First-principles data

Task: estimate the r2SCAN+rVV10 result for PtK2I4Cl2 (space group C2/m).
Answer: ΔE_f -1.1 eV atom⁻¹